{"formula": "BaSrPtZn", "sg": "#160", "case": "temperature: 300", "xc": "self-consistent phonons (a learned potential corrected by r2SCAN+rVV10, on DFT's structure as the potential relaxed it when warm)", "lowest static phonon frequency in the supercell at 300 K (SCPH, r2SCAN-corrected potential) [cm-1]": 11, "static frequency of the softest cell-doubling mode at 300 K (SCPH, r2SCAN-corrected potential) [cm-1]": 11, "static frequency of the lowest Γ-point optical phonon at 300 K from SCPH with an r2SCAN-corrected potential [cm-1]": 57, "anharmonicity measure σ including zero-point motion at 300 K from SCPH with an r2SCAN-corrected potential": 0.26, "vibrational contribution to the free energy at 300 K by SCPH with an interatomic potential corrected to the r2SCAN level [meV atom⁻¹]": -66.3, "vibrational entropy at 300 K from SCPH with an r2SCAN-corrected machine-learning potential [J/(mol K)]": 187.2}